DFT results

ferric titanate (C2/c) | r2SCAN+U | electron effective mass m* 3.90 m0
Ga₄Al₂AsSb₅ (C2), +1% biaxial strain in the (001) plane, other dimensions held | DFT-r2SCAN | electron effective mass m* 0.05 m0
chalcopyrite lithium gallium selenide | DFT-HSE06 | electron effective mass m* 0.26 m0
C34H42Cl2N2 (P-1) | r2SCAN+rVV10 | electron effective mass m* 14.00 m0